First-principles data

WC gives BC8 C a volume of the unit cell (16 atoms) of 88.83 Å³.
LAK predicts that AlBN2 (space group P3m1, #156) has a volume of the unit cell of 33.23 Å³ and a number of atoms in the cell of 4.
RPBE predicts that Pd2Si (space group I4/mmm, #139) has a volume of the unit cell of 96.53 Å³, a number of atoms in the cell of 6 and a volume per atom of 16.09 Å³.
DFT (PBE) gives Cs2ZrPAs (space group Immm, #71) a volume of the unit cell of 415.5 Å³, a number of formula units Z of 2 and a volume per atom of 41.55 Å³.
HSEsol gives Mg7Cd24ZnTe32 (space group Fmm2, #42) a volume of the unit cell of 8599 Å³ and a number of atoms in the cell of 256.
HSE06 hybrid DFT gives Li7Cu (space group Cmmm, #65) (remark: doubtful: it relaxed to a cell whose proportions differ from the given one's by over 8%) a volume of the unit cell (Z = 2) of 289.9 Å³.
r2SCAN meta-GGA gives rocksalt KCl a volume of the unit cell (Z = 4) of 245.4 Å³.
HSE06 hybrid DFT gives NaLiRaSnTe4 (space group I-4, #82) a volume of the unit cell (Z = 2) of 579.4 Å³ and a volume per atom of 36.21 Å³.